Simulation summary

compound  space group  system  functional  result
Cd4Hg2STe5  No. 156  +1% biaxial strain in the (0001) plane  PET-OMAD-S (machine-learned potential)  lowest optical-branch frequency at the BZ center (negative for an imaginary mode) 14.55 cm^-1
RaSr2(PO4)2  R-3m  -  r2SCAN  P 3p orbital occupancy per atom 1.0; mean energy of the filled phosphorus 3p states measured from the valence band edge -4.69 eV; O 2p orbital occupancy per atom 5.2; mean energy of the filled oxygen 2p states measured from the valence band edge -2.38 eV
Pd2B  No. 58  -  r2SCAN  SC transition temperature (mu star = 0.10) 0.15 K; SC transition temperature (mu star = 0.16) 0.00 K
(1 0 0)-oriented HfTaN surface  No. 129  a half layer of HfTaN termination above HfTaN  r2SCAN  surface energy γ 2.69 J/m2